[r²SCAN] hanawaltite (Hg7O3Cl2): unit cell volume (Z = 4) = 1091 Å³
[PET-OMAD-S (machine-learned potential)] LiAl2Pt3Pd6 in C2/m: unit cell volume (24 atoms) = 340.0 Å³